Calculated properties

With PBEsol+DMFT at 600 K with a fixed double counting, paramagnetic, we obtain for A15 Nb₃Cr (double counting: fixed, bands: pbesol, kelvin: 600) an E_g (DMFT, paramagnetic) of 0.0 eV, a DMFT mass enhancement 1/Z of 2.07, an electronic specific heat coefficient γ per formula unit from dynamical mean-field theory of 32.0 mJ/(mol K²), a long-time local moment from DMFT of 1.56 μB and an instantaneous local moment (DFT+DMFT) of 2.6 μB.
Calculations on triclinic BiB₃S₆ (P1) with r2SCAN + spin-orbit coupling yield a magnitude of the valence-band spin splitting of 13 meV and a CB spin splitting of 430 meV.
With DFT (r2SCAN), we obtain for monoclinic ZrZn₁₁Ga (C2/m) a perceptual lightness L* of 84, a CIE 1976 a* coordinate of -2, a CIELAB b* (+ yellow, − blue) of -3 and a CIELAB chroma C* of 4.
Calculations on orthorhombic Co₄CuAgAl₂ (Cmmm) with PET-OMat-S (machine-learned potential) yield a V/N of 12.4 Å³ per atom.
With DFT (r2SCAN), we obtain for tetragonal Ti₈CuAg₃ (P4/mmm) a ρλ product along the least favorable axis of 31.8 ×10⁻¹⁶ Ω m².
Calculations on tetragonal Li₃Mn₄CuP₄ (P4̄2m) with DFT (r2SCAN) yield a largest atomic magnetic moment of 3.88 μB, a saturation magnetization of 0.00 T and an energy advantage of parallel spin alignment over the best alternative arrangement of -520 meV per magnetic atom.
With DFT (r2SCAN), we obtain for triclinic Ca(PF₆)F (P1̄) an energy above the convex hull of 0.0 meV atom⁻¹, an E_coh of 4.59 eV atom⁻¹ and a D_calc of 3.19 g/cm3.
Calculations on trigonal GaAlPAs (P3m1) with WC yield a V/N of 21.9 Å³ per atom.